{"compound": "Cs2SnCl4Br2", "space_group": "I4/mmm, no. 139", "method": "GGA-PBEsol", "volume of the conventional unit cell [Å³]": 580.9, "number of atoms in the cell": 18}
{"compound": "Cd3ZnSe4", "space_group": "P-43m, no. 215", "method": "r²SCAN", "volume of the conventional unit cell [Å³]": 217.5, "number of formula units Z": 1}
{"compound": "Ba5CaMg4", "space_group": "P4/mmm, no. 123", "method": "r²SCAN", "volume of the conventional unit cell [Å³]": 445.4, "number of formula units Z": 1}
{"compound": "K3CaMn2Br9", "space_group": "P-3m1, no. 164", "method": "r2SCAN+U+rVV10", "volume of the conventional unit cell (15 atoms) [Å³]": 473.2}
{"compound": "Ni6Fe4CoPt", "space_group": "P1, no. 1", "method": "GGA-PBEsol", "volume of the conventional unit cell [Å³]": 133.6, "number of formula units Z": 1}
{"compound": "RuSn", "space_group": "P213", "method": "r²SCAN", "volume of the conventional unit cell [Å³]": 137.2, "number of formula units Z": 4}
{"compound": "HfSnSe2Te2", "space_group": "Pm, no. 6", "method": "r2SCAN+D3(BJ)", "volume of the conventional unit cell [Å³]": 353.3, "number of formula units Z": 2}
{"compound": "Na3SmBr6", "space_group": "R3, no. 146", "method": "r2SCAN+rVV10", "volume of the conventional unit cell (hexagonal axes) [Å³]": 916.2, "number of atoms in the cell": 30}